Computed values

[r2SCAN] CdBeS2 (space group P-4m2): specific heat at constant volume at 298 K = 0.457 J g⁻¹ K⁻¹
[r2SCAN] MgS (space group P63mc): specific heat at constant volume at 298 K = 0.773 J g⁻¹ K⁻¹
[r2SCAN+rVV10] barium indium arsenide Ba₃In₂As₄ (space group C2/c): specific heat at constant volume at 298 K = 0.231 J g⁻¹ K⁻¹
[r2SCAN+rVV10] lithium tetrabromogallate (space group P2₁/c): specific heat at constant volume at 298 K = 0.359 J g⁻¹ K⁻¹
[r2SCAN] Ca₆HNSn₂ (space group Fm3̄m): specific heat at constant volume at 298 K = 0.441 J g⁻¹ K⁻¹
[r2SCAN] Ba2H3I (space group P-3m1): specific heat at constant volume at 298 K = 0.259 J g⁻¹ K⁻¹
[r2SCAN+rVV10] Bi₂OSe₂ (space group Cmc2₁): specific heat at constant volume at 298 K = 0.199 J g⁻¹ K⁻¹
[r2SCAN] Zn2OS (space group I-42d): specific heat at constant volume at 298 K = 0.478 J g⁻¹ K⁻¹
[r2SCAN] CuS₇SiY₃ (space group P6₃): specific heat at constant volume at 298 K = 0.456 J g⁻¹ K⁻¹
[r2SCAN] TaNiGa (space group F-43m): specific heat at constant volume at 298 K = 0.223 J g⁻¹ K⁻¹
[r2SCAN] magnesium zinc nitride MgZn₂N₂ (space group P3̄m1): specific heat at constant volume at 298 K = 0.558 J g⁻¹ K⁻¹
[r2SCAN+U+rVV10] cobalt gold fluoride CoAuF₆ (space group P1̄): specific heat at constant volume at 298 K = 0.444 J g⁻¹ K⁻¹
[r2SCAN+U] iron orthogermanate (space group I4₁/a): specific heat at constant volume at 298 K = 0.540 J g⁻¹ K⁻¹
[r2SCAN] AsCa₂NZn (space group P2₁/m): specific heat at constant volume at 298 K = 0.475 J g⁻¹ K⁻¹
[r2SCAN] RBBF (space group R3̄c): specific heat at constant volume at 298 K = 0.697 J g⁻¹ K⁻¹
[r2SCAN+rVV10] C₄CsF₉O₃S (space group P2₁): specific heat at constant volume at 298 K = 0.647 J g⁻¹ K⁻¹